Computed values

formula, space group, case, method, median speed (heat carriers along the best direction) [km/s], median lifetime (heat carriers along the best direction) [ps]
CeCrS3, Pnma, at 300 K, r2SCAN, 1.9, 6.5